DFT results

bilayer with WTe2 on top of MoxW1−xSe2 (x = 0.25)
functional: r2SCAN+rVV10
interlayer binding energy per unit area: 17.36 meV/Å²
interlayer distance: 3.736 Å
interfacial dipole step ΔV: -0.032 eV